Calculated properties

crystal, space group, case, theory, remark, result
tantalum nitride, #189, -, optB88-vdW, -, lowest zone-center optical phonon frequency (negative if imaginary) 146.6 cm^-1
Mn2Ir, #123, -, r2SCAN, -, volumetric mass density 12.02 g/cc; energy above the lowest-energy combination of other phases 6 meV/atom; cohesive energy 4.93 eV per atom
In4N2PAs, #82, "+3% biaxial strain in (001), no Poisson relaxation", HSEsol, -, strain energy 25.30 meV/atom; average in-plane stress (tensile positive) 6.180 GPa
ScIrCoGa, F-43m, "(110) surface, 8.6 Å film", LDA, -, WF 4.20 eV
Ti3CTe, Imma, -, r2SCAN+rVV10, -, volumetric mass density 6.25 g/cc; energy above the lowest-energy combination of other phases 144 meV/atom; cohesive energy 5.67 eV per atom; electronic DOS g(E_F) 0.43 per eV per atom
Al2Te5, Cmc21, -, r2SCAN+D3(BJ), -, ΔE_f -0.38 eV per atom
Rh2In2Sn, P-3m1, +3% biaxial strain in the (0001) plane, SevenNet-l3i5 (machine-learned potential), without LO-TO splitting, highest optical phonon frequency at Γ 186 cm^-1
Ca2MnN3, #2, -, r2SCAN, without LO-TO splitting, highest optical phonon frequency at Γ 870 cm^-1
Ba2PoI2, #164, -, r2SCAN+rVV10 shifted to the HSE06 gap, -, ordinary refractive index at 589 nm 2.24; refractive index along the c axis at 589 nm 2.19
ZrCoIrAl, F-43m, -, r2SCAN, -, real dielectric function ε_1(633 nm) 14; Im(ε) at 633 nm 13
zircon-type hafnium silicate, -, P_Si–La_Hf pair, HSE06, La_Hf–P_Si(-4) has rearranged away from the named sites; some electrons of La_Hf–P_Si(-4) may be the host's own; La_Hf–P_Si(-4) may not be converged, metastable (4−/3−) CTL above the VBM 6.19 eV; metastable (4−/3−) CTL below the CBM 1.05 eV
Sc2InN3, #164, [0001] axis strained uniaxially by -0.5%, LMBJ, -, calculated energy gap 2.01 eV